Calculated properties

DFT (r2SCAN) run on ZnO in R3m finished: static permittivity = 9.2 [experiment: ZnO (P63mc): static permittivity = 9.26]
r2SCAN+rVV10 with HSE06 band edges run on bilayer with WSi2N4 on top of MoSi2N4 finished: electron barrier from the lower sheet into the upper = 0.628 eV
DFT (r2SCAN) run on NdCuSi in P6_3/mmc finished: states at the Fermi level per eV per atom of its element (Nd 5d) = 0.85, states at the Fermi level per eV per atom of its element (Cu 3d) = 0.079, states at the Fermi level per eV per atom of its element (Si 3p) = 0.21
HLE16 run on Rb2KAg3Sb2 in R-3m, (10-10) biaxial strain, ε = +1% finished: calculated band gap = 2.21 eV
r2SCAN+rVV10 run on CuTaS3 in P2_1/m finished: energy above hull = 59 meV/atom, cohesive energy = 5.20 eV/atom, density = 5.63 g/cm³, formation energy with spin-orbit coupling = -0.853 eV/atom
r2SCAN+rVV10 run on NbTeSe4 in C2/c finished: field gradient Vzz (Nb) = -4.41 ×10²¹ V/m², field gradient's asymmetry (Nb) = 0.14, quadrupole coupling size (Nb) = 34.1 MHz, highest NQR line (Nb) = 5.67 MHz, field gradient Vzz (Te) = 31.9 ×10²¹ V/m², field gradient's asymmetry (Te) = 0.64
DFT (r2SCAN) run on CaLa3Co in Pm-3m finished: states at the Fermi level = 1.22 per eV per atom
DFT-PBEsol run on CuCoAl2 in P4/mmm finished: elastic constant C13 = 136.0 GPa, elastic constant C33 = 216.4 GPa, elastic constant C44 = 125.5 GPa, Poisson's ratio (Hill average) = 0.306, longitudinal speed of sound in a polycrystal = 6.519 km/s, transverse speed of sound in a polycrystal = 3.447 km/s
DFT (r2SCAN) run on BiPtS in P2_13 finished: shear modulus = 36.0 GPa, Young's modulus = 97.0 GPa, Poisson ratio = 0.35, density = 11.3 g/cm³, hydrostatic bulk modulus = 105 GPa, universal anisotropy index = 0.10
HSE06, as a correction to r2SCAN+rVV10 run on Cs2AlAsS in Pbam, (010) surface (remark: about 0.7 eV less on a face of like energy) finished: surface ionisation energy by HSE06 = 2.24 eV, surface electron affinity by HSE06 at the most stable face = -0.14 eV
DFT (r2SCAN) run on SrPt3Ge in Cmcm finished: volume = 19.4 Å³ per atom
r2SCAN+rVV10 run on ordered Cs0.5Rb0.5AlBr4 in R-3 finished: band centre from the valence band top (filled shells, Br 4p) = -1.10 eV